PBEsol predicts that ZrTaGa in P4/nmm has a formation energy of -0.42 eV/atom.

r2SCAN+rVV10 gives KSeCN in P21/c a VB1–VB2 splitting of 0.00 eV.

GW (G₀W₀@r2SCAN) gives Ca$_{2}$Mg(CO$_{3}$)$_{3}$ in P31c a calculated band-gap energy of 8.55 eV.

r2SCAN + spin-orbit coupling predicts that LaSc2Fe9 in R-3m has an anisotropy constant K of -0.60 MJ/m³, a magnetic anisotropy ΔE of -0.075 meV per magnetic atom and a magnetic polarization J (spin only) of 1.23 T.